Crystal & Symmetry & Method & Remark & Result \\
\hline
tetragonal W₃MoGe₃Si₅ & P4mm & GGA-PBEsol & - & unit-cell volume 167.2 Å³; number of formula units Z 1 \\
orthorhombic chromium tetraboride (CrB₄) & Immm & r²SCAN & - & unit cell volume 73.61 Å³; number of atoms in the cell 10 \\
orthorhombic Sc₃RuC₄ & Immm & GGA-PBE & - & unit cell volume (Z = 2) 185.3 Å³ \\
Mg2CdZnTe4 & P-4m2 & r²SCAN & - & cell volume V 262.0 Å³; number of formula units Z 1 \\
tetragonal In₃AsSb₂ & I4̄m2 & PBEsol+D3(BJ) & - & unit-cell volume 382.6 Å³; number of atoms in the cell 12 \\
monoclinic NaVS₂ & C2/m & r²SCAN & - & cell volume (8 atoms) 144.6 Å³ \\
Bi6Se2S4Te3 & Cm & PET-OMat-S+D3(BJ) (machine-learned potential) & - & volume of the unit cell (Z = 2) 863.4 Å³ \\
hexagonal ScPtAl & P6̄2m & GGA-PBEsol & - & unit cell volume (9 atoms) 155.0 Å³ \\
rhombohedral CsRb₃Gd₄Se₈ & R3̄m & HSE12 & - & volume of the unit cell (hexagonal axes) 1535 Å³; number of atoms in the cell 48 \\
rhombohedral BeZnSeTe & R3m & GGA-PBEsol & - & cell volume (hexagonal axes, Z = 3) 266.6 Å³; volume per atom 22.21 Å³ \\
orthorhombic Si₅C₄Ge & Imm2 & PET-OMat-S (machine-learned potential) & - & volume of the conventional unit cell (20 atoms) 241.5 Å³ \\
K2PdHg2Cl8 & C2/m & GGA-PBEsol & - & unit-cell volume 676.5 Å³; number of formula units Z 2; volume per atom 26.02 Å³ \\
FeNi3S8 & R-3 & GGA-PBEsol & - & unit cell volume (hexagonal axes) 491.6 Å³; number of atoms in the cell 36 \\
rhombohedral InAl₂ & R3̄m & MACE-MPA-0 (machine-learned potential) & - & unit cell volume (hexagonal axes) 213.3 Å³; number of formula units Z 3; volume per atom 23.69 Å³ \\
tetragonal Sc₂CoAl₄Ge₂ & I4/mmm & GGA-PBEsol & - & unit cell volume (18 atoms) 298.3 Å³ \\
cubic Ru₃Ge & Fm3̄m & LDA & - & unit cell volume (Z = 4) 214.6 Å³; volume per atom 13.41 Å³ \\
monoclinic Cr₅Cu & P2/m & GGA-PBEsol & - & volume of the conventional unit cell 67.35 Å³; number of atoms in the cell 6 \\
cubic Nb₃Zn & Pm3̄n & WC & - & volume of the unit cell 133.5 Å³; number of atoms in the cell 8 \\
cubic Mg₂ZrSnO₆ & Fm3̄m & rigid-ion Morse (force field) & - & unit cell volume (40 atoms) 534.0 Å³ \\
orthorhombic Sr₁₀TeSSe₈ & Cmmm & MACE-MPA-0 (machine-learned potential) & - & cell volume 1264 Å³; number of formula units Z 2; volume per atom 31.60 Å³ \\
Sr2TiRuO6 & Fm-3m & r²SCAN & - & unit-cell volume 480.2 Å³; number of atoms in the cell 40; volume per atom 12.01 Å³ \\
LaPd3 & P63/mmc & GGA-PBEsol & - & unit cell volume (Z = 4) 287.6 Å³ \\
Ca2SiS4 & Pnma & HSE & - & volume of the unit cell (Z = 4) 697.2 Å³ \\
SrMgAu2Si2 & P-3m1 & SevenNet-0 (machine-learned potential) & - & volume of the unit cell (Z = 1) 126.0 Å³ \\
Na3LuF6 & P21/m & r²SCAN & - & unit cell volume (20 atoms) 248.8 Å³ \\
Dy-211 (BaDy₂CuO₅) & - & PBE+D3 & - & unit-cell volume (Z = 4) 491.0 Å³; volume per atom 13.64 Å³ \\
orthorhombic Zn₂RhO₄ & Imma & r²SCAN & - & cell volume V (Z = 4) 304.4 Å³ \\
cubic IrSb₂ & Fm3̄m & OFR2 & - & unit-cell volume (12 atoms) 265.1 Å³ \\
RaTi3Bi5 & P6/mmm & r²SCAN+rVV10 & - & cell volume V (9 atoms) 260.6 Å³ \\
orthorhombic Li₂CdGeS₄ & Pmn2₁ & r²SCAN+rVV10 & - & unit-cell volume (16 atoms) 335.7 Å³ \\
Cd2Hg2STe3 & R3m & MACE-MPA-0 (machine-learned potential) & - & unit-cell volume (hexagonal axes) 826.0 Å³; number of atoms in the cell 24; volume per atom 34.42 Å³ \\
orthorhombic Ba₅P₄ & Pnma & CHGNet 0.3.0+D3(BJ) (machine-learned potential) & doubtful & unit-cell volume 1143 Å³; number of atoms in the cell 36 \\